Computed values

Formula; Symmetry; Theory; Result
jalpaite CuAg₃S₂; -; LAK; unit cell volume (48 atoms) 985.4 Å³
ThZrFe4; F-43m; r2SCAN; "unit-cell volume 388.6 Å³; number of formula units Z 4; volume per atom 16.19 Å³"